First-principles data

At the r2SCAN with hybrid band edges level, 4H-SiC covered by a-Ga0.7Si0.3O1.65 (remark: a learned potential made the glass; this method failed a lab check: barrier for electrons) shows a ΔE_c (Ga0.7Si0.3O1.65 relative to 4H-SiC) of -0.0420 eV.
At the r2SCAN + SOC level, Cs1 Ge1 O1 Rb1 S2 (space group C2/m) shows a SOC-corrected r2SCAN band gap of 3.42 eV.
At the r2SCAN+rVV10 level, Cl6 In1 Np1 Sn1 (space group P-31c) shows a Np spin moment magnitude (with SOC) of 3.56 μ_B and a net μ_spin (SOC) of 3.88 μB per formula unit.
At the HSE06 level, Pb3W2N6 (space group I4/mmm) shows a calculated E_gap of 0.0 eV.